Simulation summary

Q: What does r²SCAN give for InLu in P4/mmm, #123?
A: The volume of the unit cell is 49.15 Å³ and the number of formula units Z is 1.

Q: What does r²SCAN give for K8Rb2O5 in I4/m, #87?
A: The volume of the unit cell is 670.5 Å³ and the number of formula units Z is 2.

Task: estimate the PBE result for Ba2LaSc3O8 in P4/mmm.
Answer: volume of the unit cell 211.0 Å³, number of formula units Z 1 and volume per atom 15.07 Å³

Q: What does LDA give for AuAgK2Te2 in C2/m, #12?
A: The volume of the unit cell is 373.1 Å³ and the number of formula units Z is 2.

Task: estimate the LDA result for TiS2 in P-3m1, #164.
Answer: volume of the unit cell 51.78 Å³, number of formula units Z 1 and volume per atom 17.26 Å³

Task: estimate the MACE-MPA-0 (machine-learned potential) result for rutile VO2 in P42/mnm, #136.
Answer: volume of the unit cell 62.05 Å³ and number of formula units Z 2

Task: estimate the r²SCAN result for K2Cd2SSe2 in C2/m.
Answer: volume of the unit cell (14 atoms) 417.8 Å³

Q: What does rev-vdW-DF2 give for SbGaSe2Te in R3m, #160?
A: The volume of the unit cell (hexagonal axes, 30 atoms) is 779.0 Å³.

Q: What does r²SCAN+SOC give for SnSi4Ge5 in Imm2?
A: The volume of the unit cell is 451.9 Å³ and the number of formula units Z is 2.

Q: What does r²SCAN+rVV10 give for Zn2Hg2BeSe5 in I-4m2, #119?
A: The volume of the unit cell (20 atoms) is 472.5 Å³.

Q: What does r²SCAN+rVV10 give for Au2SbF8 in C2/m, #12?
A: The volume of the unit cell is 312.2 Å³ and the number of formula units Z is 2.

Q: What does r²SCAN+rVV10 give for ordered RuGe0.5Sn0.5 in P4/mmm, #123?
A: The volume of the unit cell is 59.75 Å³ and the number of atoms in the cell is 4.